DFT results

[r2SCAN meta-GGA] Ca₂CuGa (P2₁/m, No. 11): energy above the hull (EAH) = 31 meV per atom, E_coh = 3.03 eV per atom, density of states at the Fermi energy = 0.50 per eV per atom, unenhanced Sommerfeld coefficient γ = 4.68 mJ/(mol K²), crystallographic density Dx = 3.52 g/cm^3
[GGA-PBEsol] CsAuS (Cmcm, No. 63): lowest ω_opt(Γ) (< 0 if imaginary) = 26.30 1/cm, mean coefficient of linear thermal expansion at T = 300 K = 39.14 ppm/K, macroscopic Grüneisen parameter at 300 K = 1.362, heat capacity Cp at 300 K = 74.58 J/(mol K), S at 298.15 K = 147.57 J/(mol K)